r2SCAN+rVV10 gives GaI6K2Tl3 (C2/m) a main component V_zz of the EFG tensor at K of 0.16 ×10²¹ V/m², a K-site field-gradient asymmetry parameter of 0.88, a K quadrupolar coupling constant C_Q (absolute value) of 0.234 MHz, a frequency of the uppermost K NQR line of 0.131 MHz, a main component V_zz of the EFG tensor at Ga of -0.69 ×10²¹ V/m² and a Ga-site field-gradient asymmetry parameter of 0.40. r2SCAN predicts that ditantalum pentoxide (Ta2O5) (Cm) (600 K) has a phonon thermal conductivity of 1.8 W/m·K, an isotopically pure κ_ph of 1.8 W/m·K, a κ_lat (grain size 100 nm) of 1.6 W/m·K, a thermal diffusivity of the lattice of 0.59 mm²/s, a constant-volume volumetric heat capacity ρc_v of 2.95 MJ/(m³ K) and a heat-capacity-weighted anharmonic phonon linewidth as a percentage of frequency of 6.9. r2SCAN+rVV10 gives Ge2S4Si (P21/c) an E_hull of 56 meV/atom, a cohesive energy E_c of 4.04 eV atom⁻¹ and a density of 3.07 g cm⁻³. PBEsol predicts that La3LuS4 (Cmmm) has a lowest zone-centre optic mode frequency (negative when imaginary) of 77.73 1/cm, a λ of 0.409 and an electron mean free path λ (300 K) of 7.111 nm. r2SCAN gives EuTaO4 (C2/c) a phonon free energy at 50 K of 65 meV/atom, a phonon free energy at 100 K of 63 meV/atom, a phonon free energy at 200 K of 53 meV/atom, a phonon free energy at 298 K of 35 meV/atom, a phonon free energy at 600 K of -55 meV/atom and a phonon free energy at 1000 K of -231 meV/atom. r2SCAN+U+rVV10 gives Br6MgRbTi (C2/c) an opposite-spin valence band edge below the VBM of 1.14 eV and an energy separation between the spin-up and spin-down conduction band minima of 0.67 eV. r2SCAN+rVV10 predicts that Ga2STe2 (Cc) has a hole effective mass at 10° from the c axis of 0.21 m_0, a hole effective mass at 10° from the a* axis of 1.2 m_0 and a m_h* along b of 3.3 m_0. r2SCAN+U predicts that Rb2KPu3O12 (R-3m) has a nearest-neighbour bond length d(Pu–O) of 1.79 Å, a nearest-neighbour bond length d(Rb–O) of 2.90 Å and a nearest-neighbour bond length d(K–O) of 2.94 Å. r2SCAN predicts that CdNpO6Pb2 (P21/c) has a m_h* along b of 43 m_0. r2SCAN predicts that Al8Cu4Gd (I4/mmm) (remark: metallic, and in good metals electrons carry most of the heat) has a B/G of 1.53, a longitudinal speed of sound of 6.30 km/s, a shear-wave speed c_s of 3.72 km/s, an average sound velocity of 4.12 km/s, a characteristic Debye temperature Θ of 497 K and a minimum lattice thermal conductivity κ_min of 1.3 W/m·K. r2SCAN gives IrNi2 (C2/m) a magnetization of 0.74 T and a spin polarization P at the Fermi energy of -29 %. Boltzmann equation in r2SCAN+rVV10, with Sc's mass set to 167.3 gives S2Sc2Se (Immm) (temperature: 300, grain: 20, mass of: Sc, mass: 167.3) a relative coherence contribution to the lattice thermal conductivity at 300 K (BTE, r2SCAN, one element's mass changed) of 1.45 %, a r2SCAN BTE 4ph share of heat-carrying phonon scattering at T = 300 K with mass substitution on one element of 10.9 %, a κ-weighted median phonon MFP at 300 K with mass substitution on one element (Boltzmann transport, r2SCAN meta-GGA) of 76.8 nm, a r2SCAN phonon thermal conductivity in the a direction at 300 K from Boltzmann transport theory with one element's mass artificially altered of 7.52 W/m·K, a b-direction κ_ph at 300 K from the Peierls–Boltzmann equation at the r²SCAN level, with one element assigned a different atomic mass of 6.98 W/m·K and a phonon thermal conductivity in the c direction at 300 K from the BTE with r2SCAN force constants and one element assigned a different mass of 4.62 W/m·K. r2SCAN+rVV10 predicts that ZnV2O6 (10-1) grown on ZnCO3 (10-14) has a work of separation per unit area of 0.62 J/m^2, a minimum distance across the interface d_min of 2.04 Å and a dipole potential step across the interface of 0.27 eV. r2SCAN predicts that In2LiRu (Fm-3m) has a G-modulus of 45.7 GPa, a modulus of elasticity of 120 GPa, a ν of 0.31, a density of 8.30 g cm⁻³, a bulk modulus of elasticity of 107 GPa and a universal anisotropy index A^U of 2.3. MACE-MPA-0 (machine-learned potential) predicts that As2CuEu2Ni (P-6m2) (remark: without LO-TO splitting) has a top zone-centre optical mode of 225 1/cm. r2SCAN+rVV10 gives the (10-1) surface of TeCl (C2/m) a surface energy of 0.20 J/m^2. HSE06+SOC predicts that electrons in NH4AgMoS4 (I-4) has a Seebeck coefficient (1e+18 cm⁻³ doping, 300 K) of -586 μV/K, a Seebeck coefficient (1e+19 cm⁻³ doping, 300 K) of -389 μV/K, a Seebeck coefficient (1e+20 cm⁻³ doping, 300 K) of -201 μV/K and a Seebeck coefficient (1e+21 cm⁻³ doping, 300 K) of -82 μV/K. r2SCAN predicts that the 119Sn nuclear gamma resonance (NGR) spectrum of Pd2SnTe (P-6m2) has a Sn isomer shift δ (vs. CaSnO3 or SnO2) of 2.08 mm/s, a quadrupolar splitting for Sn of -1.01 mm/s, a main component V_zz of the EFG tensor at Sn of 12.1 ×10²¹ V/m² and a Sn-site field-gradient asymmetry parameter of 0.00. HSE06 predicts that K2Rb3S6U (C2/m) has a calculated min. direct gap of 0.30 eV. r2SCAN+rVV10 gives the BrH2Tb (0001) surface (R-3m) (Br-terminated, with Tb beneath) (remark: 4f levels left out) an E_cleav of 15.8 meV/Å^2 and an average surface stress (f_xx + f_yy)/2 (positive in tension) of 0.0 N/m. r2SCAN predicts that BiInS2 (R-3m) has a net magnetic moment μ of 0.00 μB/atom. r2SCAN+rVV10 predicts that Cr2Se2S (P21/m) has a G-modulus of 40 GPa and a modulus of elasticity of 98 GPa. r2SCAN+rVV10 shifted to the HSE06 gap gives Cl4ORb2Se (Cmcm) a refractive index along the a axis at 589 nm of 2.07, an index of refraction along b at a wavelength of 589 nm of 1.72 and an index of refraction for c-polarized light (589 nm) of 2.04. r2SCAN+U+rVV10 predicts that CsMnI2Br (I4cm) has an in-plane (ab) electron effective mass of 0.52 m_0 and an effective electron mass in the c direction of 0.50 m_0.